DFT results

formula, space group, method, magnetic moment per formula unit [μB]
NbF4, I4/mmm, r2SCAN meta-GGA, 0.00
NaCl-type protactinium monocarbide, -, r2SCAN meta-GGA, 0.00